* MgY3C in Pm-3m: r²SCAN orientationally averaged unscreened plasma frequency 2.165 eV, orientationally averaged ρλ figure of merit 17.20 10⁻¹⁶ Ω m²
* MgSn2 in P-62m: PBEsol orientationally averaged unscreened plasma frequency 7.681 eV, ab-plane unscreened plasma frequency 7.713 eV, Drude plasma energy ħω_p along the c axis 7.616 eV, orientationally averaged ρλ figure of merit 8.994 10⁻¹⁶ Ω m², bulk resistivity × MFP, basal plane 9.195 10⁻¹⁶ Ω m², c-axis resistivity scaling figure of merit (ρ0λ) 8.615 10⁻¹⁶ Ω m²
* ordered GaTe0.5Se0.5 in R-3m: PBEsol (remark: doubtful: the differences between the cells may be largely numerical noise or rounding) orientationally averaged unscreened plasma frequency 7.439 eV, orientationally averaged ρλ figure of merit 10.04 10⁻¹⁶ Ω m²